DFT results

Q: What does DFT-PBEsol give for Ti3Pt [Pm-3n] (+1% biaxial strain in the (111) plane)?
A: The average DOS within approximately ±0.2 eV of the Fermi level is 1.225 states/eV per atom, the E(ε) − E(0) is 2.035 meV per atom and the average in-plane normal stress (+ tensile, − compressive) is 2.166 GPa.

Task: estimate the r2SCAN+rVV10 result for W3MoTe2Se6 [P3m1].
Answer: electron effective mass m* 0.77 m0

Task: estimate the r2SCAN shifted to the HSE06 gap result for Ag6Mo2O7ClF3 [P3m1].
Answer: refractive index for 589 nm light polarised normal to the c axis 2.25 and nc(589 nm) 2.18

Q: What does DFT-r2SCAN give for YBS3 [P2_1/c] (evaluated at temperature T = 600 K)?
A: The lattice thermal conductivity κL in the a direction is 1.2 W m-1 K-1, the lattice thermal conductivity along the b axis is 1.4 W m-1 K-1 and the κL along c is 1.3 W m-1 K-1.

Task: estimate the r2SCAN+rVV10 result for Bi5CuS8 [F-43m].
Answer: average Bi Bader charge 1.35 e, average Cu Bader charge 0.61 e and average S Bader charge -0.92 e

Q: What does r2SCAN+U shifted to the HSE06 gap give for Y4MgCr3O12 [P-1]?
A: The calculated energy difference ΔE (absorption onset minus band gap) is 0.13 eV, the photon energy hν at the 10 per micron onset of direct absorption is 4.90 eV, the direct-transition absorption coefficient α(589 nm) is 5.5 per μm and the η_max of an ideal 0.5 μm thick solar cell (direct transitions only) is 19.2 %.

Q: What does DFT-r2SCAN give for Ir on the Sc site in zircon ScVO4 (sublattice concentration 1/6)?
A: The substitutional energy is 10.12 eV.

Task: estimate the derived from AMSET without the carriers' screening of phonons (r2SCAN's bands fitted to HSE06's, with spin-orbit coupling), and from the phonons' Boltzmann equation (r2SCAN) result for CdZn2O3 [Cc].
Answer: figure of merit zT at 600 K and optimal electron doping, with κl scaled from its 300 K value 0.0407

Q: What does DFT-r2SCAN give for Pb7Br2F12 [P-6] (remark: signs depend on the cell's orientation)?
A: The second harmonic generation (SHG) coefficient d22 is 0.47 pm/V and the second harmonic generation (SHG) coefficient d11 is 0.08 pm/V.

Task: estimate the DFT-HSE06 result for a C–F defect pair (C_Si–F_i) in diamond cubic Si [Fd-3m].
Answer: association energy (Fermi energy at the valence band edge, positive means attraction) 0.42 eV, association energy (Fermi energy at mid-gap, positive means attraction) 0.42 eV, association energy (Fermi energy at the conduction band edge, positive means attraction) 0.31 eV and association energy (neutral defects, positive means attraction) 0.55 eV

Task: estimate the the study of adsorption in HSE06+D4 (starting from r2SCAN's structures) result for the (112) surface of HoRh2Sn [I4/mmm].
Answer: energy of adsorption of hydrogen from D4-corrected HSE06 -0.76 eV, energy of adsorption of sulfur from D4-corrected HSE06 -2.17 eV and HSE06+D4 adsorption energy difference (H minus S) 1.40 eV

Q: What does DFT-r2SCAN give for Sr2AgF7 [I4/mcm]?
A: The theoretical density is 4.53 g cm⁻³, the decomposition energy (negative if stable) is 109 meV per atom and the cohesive energy of the solid is 4.19 eV per atom.

Task: estimate the DFT-HSE06 result for Rb2CuCl3F [Amm2].
Answer: calculated band gap 3.26 eV

Task: estimate the DFT-HSE06 result for LaVN2 [P4/mmm].
Answer: ΔEf -1.22 eV per atom

Q: What does DFT-r2SCAN give for Sr2Pd2Zn [Immm]?
A: The modulus of rigidity (G) is 24.5 GPa, the modulus of elasticity is 64.0 GPa, the Poisson's ratio σ is 0.30, the theoretical density is 6.27 g cm⁻³, the modulus of hydrostatic compression is 54.0 GPa and the universal anisotropy index A^U is 0.34.

Q: What does DFT-r2SCAN give for Ti4FeRh [P4/mmm]?
A: The modulus of rigidity (G) is 76.3 GPa, the modulus of elasticity is 191 GPa, the Poisson's ratio σ is 0.25, the theoretical density is 6.60 g cm⁻³ and the modulus of hydrostatic compression is 129 GPa.